First-principles data

r2SCAN predicts that Ti2CBi (#166) has a shortest Ti–C bond length of 2.16 angstrom and a shortest Ti–Bi bond length of 3.08 angstrom.

r2SCAN gives ScAgGa (#44) a shortest Ag–Ga bond length of 2.57 angstrom and a shortest Sc–Ga bond length of 2.95 angstrom.

r2SCAN predicts that Sc5RuIn2 (Pbam) has a shortest Sc–Ru bond length of 2.65 angstrom and a shortest Sc–In bond length of 2.95 angstrom.

r2SCAN+U+rVV10 predicts that KPbFe2Cl8 (#1) has a shortest Fe–Cl bond length of 2.21 angstrom, a shortest Pb–Cl bond length of 2.77 angstrom and a shortest K–Cl bond length of 3.04 angstrom.

r2SCAN+rVV10 predicts that MgSiS3 (#11) has a shortest Si–S bond length of 2.06 angstrom and a shortest Mg–S bond length of 2.47 angstrom.

r2SCAN predicts that K4Y3ScO8 (R-3m) has a shortest Sc–O bond length of 2.20 angstrom, a shortest Y–O bond length of 2.28 angstrom and a shortest K–O bond length of 2.75 angstrom.

r2SCAN gives Rb4PbMg3F12 (#229) a shortest Mg–F bond length of 1.90 angstrom, a shortest Pb–F bond length of 2.35 angstrom and a shortest Rb–F bond length of 3.00 angstrom.

r2SCAN+rVV10 predicts that Sr2SbI (#166) has a shortest Sr–Sb bond length of 3.24 angstrom and a shortest Sr–I bond length of 3.57 angstrom.

r2SCAN+rVV10 gives SrSc2Te4 (#62) a shortest Sc–Te bond length of 2.89 angstrom and a shortest Sr–Te bond length of 3.37 angstrom.

r2SCAN predicts that Rh3PtSn2 (#26) has a shortest Rh–Sn bond length of 2.62 angstrom and a shortest Pt–Sn bond length of 2.71 angstrom.

r2SCAN gives Ca2AgIn5 (I4/mmm) a shortest Ca–Ag bond length of 3.25 angstrom, a shortest Ca–In bond length of 3.25 angstrom and a nearest-neighbour In–In distance of 3.25 angstrom.

r2SCAN+rVV10 predicts that Hg3ZrSe2Cl6 (#14) has a shortest Zr–Cl bond length of 2.47 angstrom and a shortest Hg–Se bond length of 2.51 angstrom.

r2SCAN gives NaLi3Zn4F12 (#204) a shortest Li–F bond length of 1.96 angstrom, a shortest Zn–F bond length of 2.02 angstrom and a shortest Na–F bond length of 2.69 angstrom.

r2SCAN predicts that TiCrB (#12) has a nearest-neighbour B–B distance of 1.80 angstrom, a shortest Cr–B bond length of 2.15 angstrom and a shortest Ti–B bond length of 2.34 angstrom.

r2SCAN+rVV10 predicts that YGaSnBr6 (#102) has a shortest Y–Br bond length of 2.78 angstrom, a shortest Sn–Br bond length of 2.91 angstrom and a shortest Ga–Br bond length of 3.00 angstrom.

r2SCAN+rVV10 gives Cs4LiCa3Br12 (Im-3m) a shortest Li–Br bond length of 2.73 angstrom, a shortest Ca–Br bond length of 2.79 angstrom and a shortest Cs–Br bond length of 3.95 angstrom.

r2SCAN gives NiIrB (#43) a shortest Ir–B bond length of 2.04 angstrom and a shortest Ni–B bond length of 2.07 angstrom.

r2SCAN+rVV10 gives PuBi (Fm-3m) a shortest Pu–Bi bond length of 3.23 angstrom.

r2SCAN+rVV10 predicts that Cs2ZnVS4 (#70) has a shortest V–S bond length of 2.22 angstrom, a shortest Zn–S bond length of 2.33 angstrom and a shortest Cs–S bond length of 3.55 angstrom.

r2SCAN gives Pa2AsON (#156) a shortest Pa–N bond length of 2.24 angstrom, a shortest Pa–O bond length of 2.32 angstrom and a shortest Pa–As bond length of 2.97 angstrom.

r2SCAN+rVV10 gives Cd2SnSiAs4 (#82) a shortest Si–As bond length of 2.36 angstrom, a shortest Sn–As bond length of 2.61 angstrom and a shortest Cd–As bond length of 2.63 angstrom.

r2SCAN+rVV10 predicts that TlYP2Se6 (#4) has a shortest P–Se bond length of 2.13 angstrom, a shortest Y–Se bond length of 2.96 angstrom and a shortest Tl–Se bond length of 3.22 angstrom.

r2SCAN gives TaFePt6 (#123) a nearest-neighbour Pt–Pt distance of 2.77 angstrom, a shortest Ta–Pt bond length of 2.77 angstrom and a shortest Fe–Pt bond length of 2.78 angstrom.

r2SCAN+rVV10 gives C3H10N10O (#2) a shortest H–N bond length of 1.01 angstrom, a shortest C–H bond length of 1.09 angstrom, a shortest O–N bond length of 1.27 angstrom, a nearest-neighbour N–N distance of 1.28 angstrom and a shortest C–N bond length of 1.32 angstrom.